PBEsol gives TiSSe (I2_12_12_1) (uniaxial strain ε = +1% along [010]) a distance from Ti to its farthest first-shell neighbor of 2.387 angstrom and an avg. transverse strain ε_T of -0.160 %.